## LiSnF$_3$ (R3m, no. 160)
r2SCAN results
volume: 13.4 Å³/atom

## dilithium disulfide (P4$_2$/mnm, no. 136)
r2SCAN results
net magnetic moment: 0.00 μB/atom

## zinc-blende CdTe (F-43m), at 2 GPa
GW (G0W0 from PBEsol) results
calculated smallest direct gap: 1.552 eV
measured: CdTe (cubic, F-43m) at ambient pressure: band gap = 1.45 eV

## Rb$_2$NaAu$_3$As$_2$ (R3m, no. 160)
HSE06 results
calculated least direct gap: 1.26 eV